DFT results

wurtzite AlN in P63mc, (21-30) surface by r2SCAN → surface energy 2.5 J/m²
tetragonal Ta2Ru4ZnSn in I4_1/amd, no. 141, (103) slab by r2SCAN → surface energy 2.6 J/m²
tetragonal Ni2CuZn3 in P4/mmm, no. 123, (100) slab, terminated by half a layer of Ni2Cu, with 3 Zn beneath by r2SCAN → surface energy 1.8 J/m²
α-Ca3N2, (111) slab by r2SCAN → surface energy 0.8 J/m²
Ti2ZnSn in I4/mmm, (100) surface, 4.0 Å film by PBEsol → surface energy 1.6 J/m²
orthorhombic Sr(OH)2 in Pnma, no. 62, (001) slab, OH-terminated, with H, O and Sr beneath by r2SCAN → surface energy 0.4 J/m²
VCoGe in Pnma, (100) surface, 14.9 Å film by BEEF-vdW (remark: doubtful: it includes the strain energy of another functional's geometry) → surface energy 2.3 J/m²
monoclinic NaSbSe2 in P2_1/c, no. 14, (001) slab by r2SCAN+rVV10 → surface energy 0.3 J/m²
CaZn in Cmcm, (001) surface, ending in CaZn over CaZn by r2SCAN → surface energy 0.8 J/m²
orthorhombic CdZnSiAs2S in Cmc2_1, no. 36, (110) slab by r2SCAN → surface energy 0.5 J/m²
A15 W, (111) slab by r2SCAN → surface energy 3.9 J/m² [observed: W (Im-3m): mean surface energy = 2.9 J/m²]
MgGa2N2 in P3m1, (01-13) surface by r2SCAN (remark: may be polar) → surface energy 1.6 J/m²
triclinic Ag2HgSiTeSe3 in P1, no. 1, (010) slab by r2SCAN+rVV10 → surface energy 0.4 J/m²
tetragonal Cu3Au2 in I4/mmm, no. 139, (105) slab by r2SCAN+rVV10 → surface energy 1.6 J/m² [observed: Cu0.6Au0.4 (alloy): mean surface energy = 0.93 J/m² (1123 K)]
rhombohedral In2Al2C in R-3m, no. 166, (01-15) slab by r2SCAN → surface energy 0.5 J/m²
orthorhombic SrCo2GeN in Cmcm, no. 63, (112) slab, Co-terminated, with Ge beneath by r2SCAN → surface energy 1.0 J/m²